Calculated properties

formula  symmetry  method  result
trigonal F6 Ge3 S2 Si1  #157  DFT-r2SCAN  cell volume V 198.8 Å³; number of formula units Z 1
tetragonal Na4 Se4 Si1  #114  DFT-r2SCAN  cell volume V (18 atoms) 456.8 Å³; volume per atom 25.38 Å³
triclinic Ga2 O11 Si4  #2  rVV10  cell volume V (17 atoms) 235.5 Å³
trigonal F6 Hf1 Rb2  #164  DFT-PBE  cell volume V (9 atoms) 167.6 Å³
monoclinic C6H9InF3NO  #14  HSE06+D3(BJ)  cell volume V (Z = 4) 866.0 Å³
orthorhombic Pt1 Si2 Zr2  #71  DFT-PBEsol  cell volume V (10 atoms) 166.3 Å³
triclinic Cl2 F1 I1  #2  PET-MAD-S 1.6+D3(BJ) (machine-learned potential)  cell volume V 209.4 Å³; number of formula units Z 2; volume per atom 26.18 Å³
Rb2TlNiF6  R-3  r2SCAN+U  cell volume V (hexagonal axes) 1013 Å³; number of formula units Z 6